Q: What does PET-MAD-S 1.6 (machine-learned potential) give for LuAlTa2Se8 (lutetium aluminum tantalum selenide) in Cm?
A: The unit cell volume is 632.8 Å³ and the number of atoms in the cell is 24.